First-principles data

crystal, space group, system, method, mean specific surface energy [J m-2], directionally averaged mean tensile surface stress f [N/m]
LaMg₄Cu, "P-62m, hexagonal", "(11-20) surface plane, outermost layer a half-occupied layer of Mg, subsurface Mg and 2 Mg and, on the other side, outermost layer a half-occupied layer of Mg, subsurface 2 La", r²SCAN, 0.94, 0.5
molybdenum iron boride, "P4/mbm, tetragonal", "(110) surface plane, outermost layer Mo, subsurface 2 Fe and, on the other side, outermost layer B, subsurface Mo₂B₂", r²SCAN, 3.44, 3.1